Within r2SCAN+DMFT at 600 K, paramagnetic, monoclinic sodium nickel oxide (double counting: following, kelvin: 600) is found to have a paramagnet's largest lasting local moment along one axis by DMFT of 0.98 μB and a largest instantaneous local moment along one axis by DMFT of 1.31 μB.